hexagonal ordered Hf0.5Zr0.5Pd3 [P63/mmc] was studied in r2SCAN, where its states at the Fermi level equals 0.17 per eV per atom.
Ru3Rh [P-6m2] was studied in r2SCAN, where its states at the Fermi level equals 0.79 per eV per atom.